Simulation summary

Calculations on francium lithium promethium iodide (Fr2LiPmI6) in Fm-3m, no. 225 with r2SCAN+rVV10 (remark: 4f levels left out) yield a ΔE_hull of 0.0 meV/atom, a volumetric mass density of 5.21 g/cc and a ΔHf (incl. SOC) of -1.637 eV atom⁻¹.

With r2SCAN+U+rVV10, we obtain for thallium cadmium iron chloride (TlCdFeCl5) in C2/c, no. 15 a paramagnetic Curie–Weiss temperature of -2.1 K.

Calculations on SrGeV2O8 in C2/c with r2SCAN yield a stiffness matrix element C44 of 48.5 GPa, a stiffness matrix element C55 of 26.4 GPa, a stiffness matrix element C66 of 46.1 GPa, a stiffness matrix element C15 of 14.6 GPa, a stiffness matrix element C25 of 2.1 GPa and a stiffness matrix element C35 of -2.5 GPa.

With r2SCAN, we obtain for LaMg2Au2Sn2 in R-3m an unscreened plasma energy of the conduction electrons of 4.26 eV, a lowest-energy plasmon of 12.86 eV, a solar absorptance of an opaque sample of 48 %, a VLT (10 nm film) of 20 %, a spectral width of the indefinite-permittivity range of 0.00 eV and a mean imaginary part of the interband dielectric function from 800 to 2500 nm of 14.

With r2SCAN+U, we obtain for CdCoTeO6 in P-31c, no. 163 a mean Bader charge on cadmium atoms of 1.46 e, a mean Bader charge on cobalt atoms of 1.71 e, a mean Bader charge on tellurium atoms of 3.41 e and a mean Bader charge on oxygen atoms of -1.10 e.

Calculations on Pt2AuZn2 intermetallic in P4/mbm, no. 127 with r2SCAN yield a L* of 82, an a* (CIELAB colour) of 0.00, a CIELAB b* of 5 and a colour coordinate C* (CIELAB) of 5.

With HSE06, we obtain for CsKNaSb in P-3m1 a computed smallest direct gap of 1.088 eV.

With r2SCAN+U+rVV10, we obtain for potassium lithium manganese bromide (KLiMnBr4) in P2_1/m, no. 11 a mh* (∥ b) of 0.61 m0 and an effective hole mass parallel to a of 9.2 m0.

With r2SCAN, we obtain for the (11-4) surface of LiLa2YHfTiO9 in P-1 a surface energy σ of 1.2 J m-2.

With HSE06, we obtain for tantalum sulfide (TaS2) in P6_3/mmc, no. 194 a computed monolayer bandgap Eg of 0.58 eV.

With r2SCAN+rVV10 with HSE06 band edges, we obtain for the monoclinic alumina (100)/barium hydride chloride (001) interface a valence band offset (Al2O3 relative to BaHCl) of -1.73 eV and a conduction band offset (Al2O3 relative to BaHCl) of 0.47 eV.

With r2SCAN, we obtain for HfZr2TiPt4 intermetallic in Pm, no. 6 a volumetric mass density of 13.47 g/cc, an energy above the convex hull of competing phases of 13 meV/atom, a cohesion energy of 6.79 eV atom⁻¹ and an electronic density of states at the Fermi level N(EF) of 0.41 per eV per atom.

With r2SCAN, we obtain for calcite-type ScBO3 in R-3c (at 300 K) a median mean free path Λ of thermal energy carriers of 33 nm, a median heat-carrier speed of 4.3 km/s and a thermal-conductivity-weighted median phonon lifetime of 7.0 ps.

Calculations on magnesium tantalum oxide (Mg3Ta6O11) in P-3m1, no. 164 with r2SCAN yield a clamped-ion dielectric permittivity ε(∞) of 6.27, a lattice contribution to the permittivity ε_latt of 5.59, a refractive index n of 2.50, a double refraction of 0.447, a below-gap reflectance of 0.184 and an electronic dipole polarizability of 35.9 Å³ per formula unit.

Calculations on zirconium ruthenium platinum antimonide (Zr2RuPtSb2) in I-42d, no. 122 with HSE06 with spin–orbit coupling yield an intrinsic Seebeck coefficient at 900 K of 159 μV K⁻¹.

Calculations on LaAu2Ga2 intermetallic in P4/nmm, no. 129 with r2SCAN (remark: metallic, and in good metals electrons carry most of the heat) yield a K/μ of 2.99, a longitudinal sound velocity of 3.70 km/s, a sound velocity vT (shear mode) of 1.78 km/s, a vm of 2.00 km/s, a T_Debye of 217 K and a minimum phonon thermal conductivity of 0.53 W/m·K.